[PBEsol+DMFT] cubic V3CuN (space group Pm-3m): Sommerfeld coefficient γ = 20.400 mJ/(mol K²)
[r2SCAN] VW5Cr4 (space group P4/mmm): convex hull distance ΔE_hull = 136 meV atom⁻¹, cohesion energy = 5.75 eV/atom, DOS at EF = 0.53 per eV per atom, unrenormalised electronic heat capacity coefficient = 12.4 mJ/(mol K²), volumetric mass density = 14.17 g/cc, E_form (SOC) = 0.101 eV/atom